Simulation summary

compound	symmetry	case	theory	remark	formation energy [eV/atom]
SrSnZnSb2	Cmc21	-	r²SCAN	-	-0.5
BaMgS2	I-42d	-	r²SCANh	-	-2.0
MgHgI2	P63/mmc	-	r²SCAN	-	-1.0
Ca2SnBr6	R-3m	-	r²SCAN+rVV10	-	-1.8
NaCdClBr2	P21/m	-	LDA	doubtful: it includes the strain energy of another functional's geometry	-1.4
Hf3TaNi2	Fmm2	-	mBEEF	doubtful: it includes the strain energy of another functional's geometry	-0.3
HfMo2Se5Te	Cm	-	rVV10	-	-0.6
Sr2NiNbO6	Fm-3m	-	r²SCAN	-	-2.7
Ce2Pt8P	Amm2	-	r²SCAN	-	-1.0
Ba8Sb5H	I-4	-	r²SCAN+rVV10	-	-1.2
Mn7Ni	Im-3m	-	GGA-PBEsol	-	0.1
K2AgIn3Se6	C2/c	-	HSE06	-	-0.9
TaTiW2	Pmma	superlattice with a 2 + 2 repeat	r²SCAN	-	0.0
Li3FeO3	Pnma	-	r²SCAN+U	-	-2.0
GaAl3BSb5	R3m	-	GGA-PBEsol	-	0.1
Li2Nb2Se3S	P3m1	-	GGA-PBEsol	-	-1.2
NiPt5Se12	C2/m	-	r²SCAN+rVV10	-	-0.4
Mg3Ga12Sn	P4/mmm	-	r²SCAN	-	0.0
9R-BaRuO3	-	-	LAK	-	-2.1
Na3TlBi2Se6	C2/m	-	r²SCAN+rVV10	-	-0.8
Cd2Zn3S4Te	R3m	-	PET-OMAD-S (machine-learned potential)	-	-0.6
Cu4Si3	P-4m2	-	r²SCAN	-	0.0
ScAuZn	P-6m2	-	r²SCAN	-	-0.6
Au3InAl	P21/m	-	PET-OMAD-S (machine-learned potential)	-	-0.2